Simulation summary

With r2SCAN+rVV10, we obtain for monoclinic Ni3S4Zn (C2) a cell volume per atom of 17.1 Å3/atom.
With DFT (r2SCAN), we obtain for monoclinic CdO6SrTi2 (C2/c) an effective hole mass along a direction tilted 7° from the normal to the b–c plane of 1.8 m_e, a hole effective mass along the b axis of 3.9 m_e and a hole mass 7° off the c-axis of 5.8 m_e.
With DFT (r2SCAN), we obtain for Sc2AgAl2 (P4/mbm) a modulus of rigidity of 49.5 GPa, a Young's modulus E of 124 GPa, a Poisson's coefficient ν of 0.25, a calculated density of 4.26 g/cm³, a bulk modulus B of 83.8 GPa and a universal anisotropy of 0.69.
Calculations on trigonal Cl6MoNa3 (P-31c) with r2SCAN+U+rVV10 (remark: without LO-TO splitting) yield a highest-frequency Γ mode without LO–TO splitting of 325 cm^-1.
With DFT (r2SCAN), we obtain for rhombohedral Ir3Ni (R-3m) an elastic constant C11 of 636 GPa, an elastic constant C12 of 209 GPa, an elastic constant C13 of 165 GPa, an elastic constant C33 of 598 GPa, an elastic constant C44 of 171 GPa and an elastic constant C14 of 41.5 GPa.
With r2SCAN+rVV10, we obtain for rhombohedral Ba3LuS6Y (R-3c) an in-plane (ab) hole effective mass of 2.1 m_e and a mh* (∥ c) of 2.4 m_e.
With DFT (r2SCAN), we obtain for K6Pb2O5 (P-1) an O 2p orbital occupancy per atom of 5.1 and an occupied O 2p band center relative to the valence band maximum of -1.20 eV.
Calculations on triclinic Mg8O16V5 (P1) with r2SCAN+U yield a calculated density of 3.98 g/cm³ and an energy above the convex hull of competing phases of 44 meV/atom.
Calculations on orthorhombic Ni2Si (Pmmn) with DFT (r2SCAN) yield an intraband plasma frequency Ωp of 4.3 eV, an rms Fermi velocity √⟨v_F²⟩ of 0.46 ×10⁶ m/s, a DOS at EF summed over both spin channels of 0.35 per eV per atom, a λ of 0.19, a λtr of 0.21 and a median phonon energy weighted by α_tr²F(ω)/ω of 20 meV. Experiment gives Ni2Si (Pnma) a plasma energy of 2.4 eV (optical).
Calculations on Zr on ZnO(000-1) with DFT (r2SCAN) yield an interfacial energy of -6.73 J m⁻².
Calculations on hexagonal Au2Ga2Mg (P63/mmc) with DFT (r2SCAN) yield an Au 5d projected DOS at the Fermi level (states/eV per Au atom) of 0.088, a Ga 4s projected DOS at the Fermi level (states/eV per Ga atom) of 0.088 and a Ga 4p projected DOS at the Fermi level (states/eV per Ga atom) of 0.53.
Calculations on tetragonal MnMoO6Ti (P42nm) with r2SCAN+U yield a hull distance of 62 meV/atom and a calculated density of 5.11 g/cm³.
With DFT (r2SCAN), we obtain for orthorhombic LaRh (Cmcm) a magnetic moment of 0.00 μB per atom.
Calculations on tetragonal AlCu2InPd2Zr2 (P-4m2) with DFT (r2SCAN) yield an ωp of 3.67 eV, a square root of the mean-square Fermi velocity of 4.79 ×10⁵ m/s, a ρλ of 18.5 ×10⁻¹⁶ Ω m², a lowest Drude plasma frequency of 3.54 eV, a ħω_p (max) of 3.74 eV and a ρλ product along the best axis of 17.8 ×10⁻¹⁶ Ω m².
Calculations on IrSb (F-43m) with DFT-PBEsol yield a cell volume per atom of 25.0 Å3/atom.
With DFT (r2SCAN), we obtain for tetragonal Hf2OZr2 (P4/mmm) a cell volume per atom of 18.5 Å3/atom.